At the DFT (r2SCAN) level, Ba2Mg2P2O (I4/mmm) shows a cell volume (Z = 2) of 314.3 Å³.
According to DFT (PBEsol), BiSb5As3Se3 (Cm) has a cell volume of 600.4 Å³ and a number of atoms in the cell of 24.
According to DFT (PBEsol), Cs2AgCl (Cmcm) has a cell volume (16 atoms) of 678.5 Å³.
At the DFT (PBEsol) level, Li9AgCd2 (P-3m1) shows a cell volume (Z = 1) of 206.5 Å³ and a volume per atom of 17.21 Å³.